Simulation summary

- Rh6GaAl5 in Cmmm: DFT-r2SCAN reflectivity (450 nm) 43 %, reflectivity (550 nm) 43 %, reflectivity (633 nm) 46 %, reflectivity (650 nm) 47 %
- Ni3RuB2 in C2/m: DFT-r2SCAN reflectivity (450 nm) 44 %, reflectivity (550 nm) 51 %, reflectivity (633 nm) 59 %, reflectivity (650 nm) 61 %